DFT results

| Compound | Method | Remark | Mean Born charge (Hf) [e] | Mean Born charge (O) [e] | Mean Born charge (Ti) [e] |
|---|---|---|---|---|---|
| amorphous Hf86Ti14 oxide | r2SCAN+rVV10 | a learned potential made the glass | 5.09 | -2.54 | 4.86 |